Calculated properties

At the DFT (r2SCAN) level, Sc3Mg3Pd2 (P-62m) shows an ε′(633 nm) of -10 and an Im(ε) at 633 nm of 14.
According to DFT (r2SCAN), GaPtPd (Pnma, no. 62) has an electric field gradient Vzz at Pd of 3.06 ×10²¹ V/m², a (Vxx − Vyy)/Vzz at the Pd site of 0.35, a Pd NQCC (absolute value) of 48.9 MHz, a max. NQR freq. (Pd) of 14.3 MHz, an electric field gradient Vzz at Ga of 5.06 ×10²¹ V/m² and a (Vxx − Vyy)/Vzz at the Ga site of 0.07.
At the DFT (r2SCAN) level, ReHfN3 (Cmcm, no. 63) shows a mean atomic volume of 10 Å³/atom.
At the DFT (PBEsol) level, V2Ti4CN (P-3m1, no. 164) shows a computed electronic band gap of 0.0 eV.
According to r²SCAN+U, FeCu2Ba2O6 (C2/m, no. 12) has a ⟨q_Bader⟩(Ba) of 1.58 e, a ⟨q_Bader⟩(Cu) of 0.98 e, a ⟨q_Bader⟩(Fe) of 1.96 e and a ⟨q_Bader⟩(O) of -1.18 e.
At the DFT (LDA) level, the point defect Sn_Al (next to 6 Al and 6 Cu) in Al4Cu3 (R-3m, no. 166) (Sn doping level: 25%) shows a density of electronic states g(E) within roughly 0.4 eV on either side of the Fermi level of 0.321 states/eV per atom.
According to DFT (r2SCAN), TiCrN2 (R-3m, no. 166) has a per-atom electron population of the occupied Cr(3d) states of 4.4, an EF-referenced center of mass of the occupied Cr 3d partial DOS of -3.48 eV, a per-atom electron population of the occupied Ti(3d) states of 2.4, an EF-referenced center of mass of the occupied Ti 3d partial DOS of -4.30 eV, a per-atom electron population of the occupied N(2p) states of 4.2 and an EF-referenced center of mass of the occupied N 2p partial DOS of -5.53 eV.
At the r²SCAN + spin-orbit coupling level, holes in ordered CaTe0.5Se0.25S0.25 (P2/m, no. 10) shows a thermopower at 900 K for a doping level of 1e+18 cm⁻³ of 568 uV/K, a thermopower at 900 K for a doping level of 1e+19 cm⁻³ of 373 uV/K, a thermopower at 900 K for a doping level of 1e+20 cm⁻³ of 196 uV/K and a thermopower at 900 K for a doping level of 1e+21 cm⁻³ of 84 uV/K.
At the DFT (r2SCAN) level, InIrGe (Pnma, no. 62) shows an ε′(633 nm) of 2.2 and an Im(ε) at 633 nm of 15.
According to r²SCAN+D3(BJ), ZrTiSnS6 (P3m1) has a mean atomic volume of 22 Å³/atom.
According to PET-OMat-S (machine-learned potential), Sn2Si2CGe3 (Pmm2, no. 25) has a frequency of the lowest Γ-point optical mode (negative values denote imaginary frequencies) of 48.57 cm-1.
According to DFT (r2SCAN), SmPmNa2S4 (P2/m, no. 10) has a conduction-band density-of-states effective mass of 1.2 m₀, an effective density of states in the conduction band at room temperature of 3.2e+19 per cm³, an energy offset of the second conduction band from the first of 0.01 eV, a hole mass of 1.4 m₀, a hole DOS effective mass of 4.2 m₀ and a hole effective density of states (Nv) at room temperature of 2.2e+20 per cm³.
According to r²SCAN+U, Zn2MnNbO6 (P1) has a C44 of 65.1 GPa, a C55 of 77.5 GPa, a C66 of 86.8 GPa, a C14 of 11.7 GPa, a C15 of -15.7 GPa and a C16 of 21.1 GPa.
According to r²SCAN+rVV10 with HSE06 band edges, In on Cd's site in CdZn2Te3 (Cc) has a number of unpaired electrons in the +1 charge state of 0.00, a number of unpaired electrons in the 0 charge state of 1 and a number of unpaired electrons in the -1 charge state of 0.00.
At the DFT (r2SCAN) level, Ni2La5As (I4/mcm, no. 140) (remark: metallic, and in good metals electrons carry most of the heat) shows a bulk-to-shear modulus ratio of 4.94, a longitudinal sound velocity of 3.05 km s⁻¹, a S-wave velocity VS of 1.22 km s⁻¹, a Debye velocity of 1.38 km s⁻¹, a θ_Debye of 138 K and an amorphous limit of the lattice thermal conductivity of 0.34 W/m·K.
At the r²SCAN+rVV10 level, the TaS2–1L h-BN interface shows an unrelaxed W_sep of 0.278 J/m², a vertical distance between the monolayer and the surface of 3.35 Å, a contact work function of 6.131 eV and a shift of the vacuum level caused by the 2D overlayer of -0.202 eV.
According to DFT (r2SCAN), Al7Ga6 (C2/m, no. 12) has an ε′(633 nm) of -54 and an Im(ε) at 633 nm of 24.
At the DFT (r2SCAN) level, Sn3Zr5O (P6_3/mcm, no. 193) shows a B0 of 130 GPa.
According to DFT (PBEsol), AgPdTi2 (Fm-3m, no. 225) has a frequency of the lowest Γ-point optical mode (negative values denote imaginary frequencies) of 65.74 cm-1.
According to DFT (r2SCAN), ZnMnLa2C (P4/mmm, no. 123) has a ⟨q_Bader⟩(La) of 1.36 e, a ⟨q_Bader⟩(Mn) of 0.22 e, a ⟨q_Bader⟩(Zn) of -1.11 e and a ⟨q_Bader⟩(C) of -1.84 e.
At the DFT (LDA) level, ordered In0.8Al0.2As (I-4m2, no. 119) shows a frequency of the lowest Γ-point optical mode (negative values denote imaginary frequencies) of 44.42 cm-1.
At the DFT (r2SCAN) level, CuHPO3·2H2O (P2_12_12_1, no. 19) shows a rigidity modulus of 20.3 GPa, a tensile modulus of 53.7 GPa, a Poisson's coefficient ν of 0.33, a volumetric mass density of 2.73 g/cc, an inverse volume compressibility of 50.0 GPa and an A^U of 0.84.
At the hybrid DFT (HSE06) level, Ba4Ti11O26 (P1) shows a computed fundamental gap including spin–orbit effects of 4.20 eV.
According to r²SCAN+rVV10, CuSbP2Se6 (R-3, no. 148) has a B0 of 27 GPa.